Task: estimate the DFT-PBE result for CdMn5S6 (C2/m) (remark: not the ground state).
Answer: cell volume 422.3 Å³ and number of formula units Z 2

Q: What does DFT-r2SCAN give for AlNbO4 (Pnc2)?
A: The unit-cell volume (12 atoms) is 121.1 Å³.

Q: What does DFT-PBE give for ZnCd3S4 (P-43m)?
A: The cell volume V is 195.9 Å³ and the number of formula units Z is 1.

Q: What does SevenNet-0 (machine-learned potential) give for CePdSi (P6_3/mmc)?
A: The conventional cell volume is 123.8 Å³ and the number of atoms in the cell is 6.

Task: estimate the mBEEF result for HgAsSb (P3m1).
Answer: unit cell volume 77.33 Å³ and number of formula units Z 1

Task: estimate the DFT-r2SCAN result for Fe5Co3 (I4/mmm).
Answer: unit cell volume 182.2 Å³ and number of formula units Z 2

Q: What does DFT (LDA) give for WC-type CrC?
A: The unit cell volume (2 atoms) is 15.80 Å³.

Q: What does PET-OMat-S (machine-learned potential) give for TiCu5As (P4/mmm)?
A: The unit cell volume (Z = 1) is 100.4 Å³.

Task: estimate the optB88-vdW result for Cu (I4/mmm).
Answer: volume of the conventional unit cell (2 atoms) 24.03 Å³ and volume per atom 12.02 Å³

Task: estimate the DFT-PBEsol result for Zr3Cu2AuGa3Sn3 (P-1).
Answer: cell volume (Z = 1) 214.9 Å³

Q: What does DFT-r2SCAN give for SnGeS2 (P4/mmm)?
A: The conventional cell volume is 88.67 Å³, the number of formula units Z is 1 and the volume per atom is 22.17 Å³.

Task: estimate the DFT-r2SCAN result for Rh3PtGa (C2/c).
Answer: cell volume 281.6 Å³ and number of atoms in the cell 20

Q: What does DFT-PBE give for cubic Cs2NaFeF6 (Fm-3m)?
A: The volume of the unit cell is 702.0 Å³ and the number of formula units Z is 4.

Q: What does r2SCAN+U give for Ca10Ti9H4O26 (Pm)?
A: The conventional cell volume (49 atoms) is 563.0 Å³.

Q: What does DFT-r2SCAN give for RuO2 (Pbcn)?
A: The unit-cell volume is 124.1 Å³, the number of atoms in the cell is 12 and the volume per atom is 10.34 Å³.

Q: What does DFT-r2SCAN give for Li3SCl (R3m)?
A: The unit cell volume (hexagonal axes) is 524.4 Å³, the number of atoms in the cell is 30 and the volume per atom is 17.48 Å³.

Task: estimate the DFT-r2SCAN result for LiSbF6 (R-3).
Answer: conventional cell volume (hexagonal axes) 305.0 Å³ and number of formula units Z 3

Task: estimate the DFT-r2SCAN result for GaHfN2 (P2/m).
Answer: conventional cell volume 121.6 Å³, number of atoms in the cell 8 and volume per atom 15.20 Å³

Q: What does DFT-PBEsol give for LaInO3 (P2_1/m)?
A: The volume of the conventional unit cell is 160.7 Å³, the number of formula units Z is 2 and the volume per atom is 16.07 Å³.

Q: What does PW91 give for MgZnO2 (R-3m)?
A: The unit cell volume (hexagonal axes) is 119.0 Å³ and the number of formula units Z is 3.

Task: estimate the DFT-r2SCAN result for ZnPb4S2Te3 (R3m).
Answer: volume of the conventional unit cell (hexagonal axes, Z = 3) 1125 Å³

Task: estimate the PET-MAD-S 1.6 (machine-learned potential) result for InAl2NP2 (P3m1).
Answer: unit cell volume 111.7 Å³ and number of formula units Z 1

Q: What does DFT-r2SCAN give for Pb2S3 (P21/c)?
A: The volume of the conventional unit cell is 518.5 Å³ and the number of formula units Z is 4.

Q: What does DFT-r2SCAN give for AuCu3-type YIn3 (Pm-3m)?
A: The cell volume V (4 atoms) is 98.51 Å³.

Task: estimate the rVV10 result for C10H10F6IN2P (C2/m).
Answer: unit cell volume (Z = 2) 708.2 Å³

Q: What does EAM (force field) give for ZrPdCu4 (F-43m)?
A: The unit cell volume (24 atoms) is 321.6 Å³.

Q: What does MACE-MPA-0 (machine-learned potential) give for BaAlGaSe4 (Ama2)?
A: The volume of the unit cell is 841.1 Å³ and the number of formula units Z is 4.

Q: What does PET-OMat-S (machine-learned potential) give for Mn4STe3 (R3m) (remark: not the ground state)?
A: The conventional cell volume (hexagonal axes, 24 atoms) is 702.6 Å³.

Task: estimate the DFT-r2SCAN result for LiSi2N3 (Cmc21).
Answer: cell volume V (24 atoms) 232.3 Å³

Q: What does DFT-PBEsol give for CaHfGeO5 (C2/c)?
A: The cell volume V (Z = 4) is 422.2 Å³ and the volume per atom is 13.19 Å³.

Q: What does rVV10 give for TaWSe4 (Pmma)?
A: The cell volume is 265.6 Å³ and the number of formula units Z is 2.

Q: What does PBE+D3(BJ) give for InB3N2P2 (Cm)?
A: The volume of the conventional unit cell (16 atoms) is 206.8 Å³.